DFT-r2SCAN predicts that CrFe2CoP2 in Pmc2_1, no. 26 has a bulk/shear modulus ratio of 1.55, a longitudinal acoustic velocity of 6.39 km/s, a sound velocity v_T (shear mode) of 3.76 km/s, an average sound speed v_avg of 4.17 km/s, a T_Debye of 552 K and a minimum lattice thermal conductivity of 1.5 W/mK.

PET-OMat-S (machine-learned potential) gives Co5Pt6Cu in Cmmm, no. 65 a formation energy per atom of -0.1 eV per atom.

r2SCAN+rVV10 gives Tb3AlS6 in Cmc21 a formation energy per atom of -2.2 eV per atom.

DFT-r2SCAN predicts that MgWRu2 in P4/mmm, no. 123 has a C11 of 358 GPa, a C12 of 160 GPa, a C13 of 109 GPa, a C33 of 269 GPa, a C44 of 107 GPa and a C66 of 129 GPa.